First-principles data

r²SCAN with HSE06 band edges run on ZnAlAsS (R3m), In on Zn's site finished: number of singly occupied orbitals in the +1 charge state = 0.00, number of singly occupied orbitals in the 0 charge state = 1, number of singly occupied orbitals in the -1 charge state = 0.00
r²SCAN with HSE06 band edges run on GaZn2PN4 (I-4), Mg_Ga defect (remark: further charges may be stable) finished: number of singly occupied orbitals in the 0 charge state = 1, number of singly occupied orbitals in the -1 charge state = 0.00
r²SCAN with HSE06 band edges run on AlMgLa3S7 (P6_3), La_Mg defect (remark: further charges may be stable) finished: number of singly occupied orbitals in the +1 charge state = 0.00, number of singly occupied orbitals in the 0 charge state = 1
r²SCAN with HSE06 band edges run on SnMgAg2S4 (I-4), Mg_Sn defect (remark: further charges may be stable) finished: number of singly occupied orbitals in the 0 charge state = 2, number of singly occupied orbitals in the -1 charge state = 1, number of singly occupied orbitals in the -2 charge state = 0.00
r²SCAN+rVV10 with HSE06 band edges run on Ba3In2P4 (C2/c), In on P's site, site 8f at 0.12 0.33 0.03 (remark: further charges may be stable) finished: number of singly occupied orbitals in the +4 charge state = 0.00, number of singly occupied orbitals in the -1 charge state = 1, number of singly occupied orbitals in the -2 charge state = 0.00
r²SCAN with HSE06 band edges run on ceria (ceric oxide) (Fm-3m), Co_i defect (remark: further charges may be stable) finished: number of singly occupied orbitals in the +4 charge state = 1, number of singly occupied orbitals in the +2 charge state = 3
r²SCAN with HSE06 band edges run on tellurium(VI) oxide (TeO3) (R-3c), As_Te defect finished: number of singly occupied orbitals in the +2 charge state = 1, number of singly occupied orbitals in the +1 charge state = 0.00, number of singly occupied orbitals in the 0 charge state = 1, number of singly occupied orbitals in the -1 charge state = 0.00
r²SCAN+rVV10 with HSE06 band edges run on TiCuPSe5 (P-1), Nb_Ti defect, Wyckoff 2i, at 0.23 0.5 0.5 in direct coordinates finished: number of singly occupied orbitals in the 0 charge state = 1
r²SCAN+rVV10 with HSE06 band edges run on vanadium trifluoride oxide (VOF3) (P2_1/c), v_F defect, site multiplicity 4, Wyckoff letter e, coordinates 0.41 0.61 0.81 (remark: further charges may be stable) finished: number of singly occupied orbitals in the +1 charge state = 0.00, number of singly occupied orbitals in the 0 charge state = 1, number of singly occupied orbitals in the -1 charge state = 0.00
r²SCAN with HSE06 band edges run on La4Si2O7Se3 (I41/amd), V on La's site, site 16h at 0 0.01 0.33 finished: number of singly occupied orbitals in the 0 charge state = 2, number of singly occupied orbitals in the -1 charge state = 3, number of singly occupied orbitals in the -2 charge state = 4
r²SCAN with HSE06 band edges run on AlIn3N4 (Cm), C_N defect, Wyckoff position 2a (0.2, 0, 0.22) (remark: further charges may be stable) finished: number of singly occupied orbitals in the +3 charge state = 0.00, number of singly occupied orbitals in the +2 charge state = 1
r²SCAN with HSE06 band edges run on Ag2BeSiS4 (I-4), S on Si's site finished: number of singly occupied orbitals in the +2 charge state = 0.00, number of singly occupied orbitals in the +1 charge state = 1, number of singly occupied orbitals in the 0 charge state = 0.00, number of singly occupied orbitals in the -1 charge state = 1, number of singly occupied orbitals in the -2 charge state = 0.00, number of singly occupied orbitals in the -4 charge state = 0.00
r²SCAN with HSE06 band edges run on orthorhombic magnesium silicon nitride, Mg_Si defect finished: number of singly occupied orbitals in the -1 charge state = 1, number of singly occupied orbitals in the -2 charge state = 0.00
r²SCAN+rVV10 with HSE06 band edges run on α-divanadium pentoxide, C_O defect, site multiplicity 4, Wyckoff letter e, coordinates 0.25 0.57 1.0 finished: number of singly occupied orbitals in the +4 charge state = 0.00, number of singly occupied orbitals in the +2 charge state = 0.00, number of singly occupied orbitals in the +1 charge state = 1
r²SCAN with HSE06 band edges run on Ba3Bi2P4O16 (C2/c), F_O defect, Wyckoff position 8f (0.07, 0.09, 0.05) finished: number of singly occupied orbitals in the +1 charge state = 0.00, number of singly occupied orbitals in the 0 charge state = 1, number of singly occupied orbitals in the -1 charge state = 0.00
r²SCAN with HSE06 band edges run on Mg8B5N10I (Imma), V_Mg defect, Wyckoff 8i, at 0.2 0.25 0.03 in direct coordinates finished: number of singly occupied orbitals in the -1 charge state = 1, number of singly occupied orbitals in the -2 charge state = 0.00
r²SCAN with HSE06 band edges run on Pb2BO3Br (P321), Se_Br defect finished: number of singly occupied orbitals in the +3 charge state = 0.00, number of singly occupied orbitals in the 0 charge state = 1, number of singly occupied orbitals in the -1 charge state = 0.00
r²SCAN with HSE06 band edges run on B3 beryllium monosulfide, P_S defect finished: number of singly occupied orbitals in the +1 charge state = 0.00, number of singly occupied orbitals in the 0 charge state = 1, number of singly occupied orbitals in the -1 charge state = 0.00
r²SCAN+rVV10 with HSE06 band edges run on BaB2Se4 (Cccm), Be_B defect (remark: further charges may be stable) finished: number of singly occupied orbitals in the 0 charge state = 1, number of singly occupied orbitals in the -1 charge state = 0.00
r²SCAN with HSE06 band edges run on Hf2N2S (Immm), P on S's site finished: number of singly occupied orbitals in the +1 charge state = 0.00, number of singly occupied orbitals in the 0 charge state = 1, number of singly occupied orbitals in the -1 charge state = 0.00
r²SCAN with HSE06 band edges run on α-trisilicon tetranitride (P31c), In_Si defect, 6c site (0.08, 0.51, 0) (remark: further charges may be stable) finished: number of singly occupied orbitals in the +1 charge state = 0.00, number of singly occupied orbitals in the 0 charge state = 1, number of singly occupied orbitals in the -1 charge state = 0.00
r²SCAN with HSE06 band edges run on K3B6O10Br (R3m), Se on Br's site finished: number of singly occupied orbitals in the +1 charge state = 2, number of singly occupied orbitals in the 0 charge state = 1, number of singly occupied orbitals in the -1 charge state = 0.00
r²SCAN+rVV10 with HSE06 band edges run on Cd7MgTe8 (F-43m), Te_Cd defect, 4b site (0.5, 0.5, 0.5) finished: number of singly occupied orbitals in the +2 charge state = 0.00, number of singly occupied orbitals in the +1 charge state = 1, number of singly occupied orbitals in the 0 charge state = 0.00, number of singly occupied orbitals in the -1 charge state = 1, number of singly occupied orbitals in the -2 charge state = 0.00
r²SCAN with HSE06 band edges run on barium zirconium oxide (BaZrO3) (R-3c), Al_Zr defect finished: number of singly occupied orbitals in the +2 charge state = 1, number of singly occupied orbitals in the 0 charge state = 1, number of singly occupied orbitals in the -1 charge state = 0.00